Simulation summary

formula, space group, method, result
Ag2 P4 Sr3 Zn2, "P-3m1, trigonal", PET-OMAD-S (machine-learned potential), cell volume 236.8 Å³; number of formula units Z 1; volume per atom 21.53 Å³
SrMg2O3, Immm, r²SCAN, cell volume 146.3 Å³; number of formula units Z 2
Bi1 Co1 Rh1, "P63/mmc, hexagonal", r²SCAN+rVV10, cell volume (6 atoms) 94.20 Å³
Co8 Fe3 Ge1 Mn4, "Pm-3m, cubic", r²SCAN, cell volume (16 atoms) 184.0 Å³
LiScSn2O6, R3, GGA-PBEsol, cell volume (hexagonal axes) 345.4 Å³; number of atoms in the cell 30; volume per atom 11.51 Å³
cubic perovskite AlBiO3, "Pm-3m, cubic", GGA-PBE, cell volume 54.61 Å³; number of formula units Z 1; volume per atom 10.92 Å³
wurtzite BP, "P63mc, hexagonal", DFT-LDA, cell volume 45.36 Å³; number of atoms in the cell 4
Cs2 F6 Ti1, "P-3m1, trigonal", revPBE0+SOC, cell volume (9 atoms) 189.8 Å³
N2 O1 Sn1 Zn2, "I-4m2, tetragonal", r²SCAN, cell volume (12 atoms) 154.7 Å³
Ag1 Nb1 Pt2, "P4/mmm, tetragonal", GGA-PBEsol, cell volume 64.29 Å³; number of atoms in the cell 4
La3 Sn1, "I4/mmm, tetragonal", BEEF-vdW, cell volume 261.0 Å³; number of formula units Z 2
Cl4 Cs2 F2 V1, "C2/m, monoclinic", r²SCAN+U+rVV10, cell volume (Z = 2) 462.1 Å³; volume per atom 25.67 Å³
Au1 F4 K1, "I4/mcm, tetragonal", HSE, cell volume (Z = 4) 430.3 Å³
Al1 As1 B3 N3, "P3m1, trigonal", GFN1-xTB (tight binding), cell volume (8 atoms) 90.53 Å³; volume per atom 11.32 Å³
TaNb2Ru5, Pbam, GGA-PBEsol, cell volume 239.5 Å³; number of atoms in the cell 16
face-centered cubic Ru, -, LAK, cell volume (4 atoms) 56.54 Å³
Pb1 Pd5, "R32, rhombohedral", GGA-PBEsol, "cell volume (hexagonal axes, 18 atoms) 283.9 Å³"
AuSbS2, P-1, r²SCAN+rVV10, cell volume (Z = 2) 203.9 Å³
L12 Ag3Mg, Pm-3m, DFT-LDA, cell volume (4 atoms) 65.20 Å³
Cd3 Hg2 S3 Te2, "R3m, rhombohedral", PET-OMAD-S (machine-learned potential), cell volume (hexagonal axes) 854.8 Å³; number of formula units Z 3
Ba1 La1 Mn1 Se4, "Cmcm, orthorhombic", r²SCAN+rVV10, cell volume 749.3 Å³; number of atoms in the cell 28; volume per atom 26.76 Å³
LiNbO3-type ZnTiO3, "R3c, rhombohedral", r²SCAN+D3(BJ)-ATM, "cell volume (hexagonal axes, Z = 6) 305.6 Å³"
Cs3 Mn1 O4, "I-42m, tetragonal", r²SCAN, cell volume 384.0 Å³; number of atoms in the cell 16; volume per atom 24.00 Å³
F2 Hf1 O2 Sr1, "R3m, rhombohedral", GGA-PBE, "cell volume (hexagonal axes, 18 atoms) 244.8 Å³"
SrLaNaSSe2, Cmcm, r²SCAN, cell volume (24 atoms) 662.9 Å³
Fe1 Na1 O2, "C2, monoclinic", r²SCAN+U, cell volume (32 atoms) 439.7 Å³; volume per atom 13.74 Å³
Mo1 Se14 V6, "R3, rhombohedral", r²SCAN+D4, "cell volume (hexagonal axes, Z = 3) 1305 Å³; volume per atom 20.72 Å³"
C1 N5 V5 Zr1, "P3m1, trigonal", PET-MAD-S 1.6 (machine-learned potential), cell volume 109.7 Å³; number of formula units Z 1
Ge1 S3 Sn1, "P21/c, monoclinic", r²SCAN+rVV10, cell volume (Z = 4) 490.0 Å³
Fe2 Ni1 Pt1, "Pmmm, orthorhombic", EAM (force field), cell volume 47.31 Å³; number of formula units Z 1
Nb, Im-3m, r²SCAN+rVV10, cell volume 35.72 Å³; number of atoms in the cell 2
Au3 Cs1 Rb2 Sb2, "R-3m, rhombohedral", GGA-PBEsol, "cell volume (hexagonal axes, Z = 3) 787.2 Å³"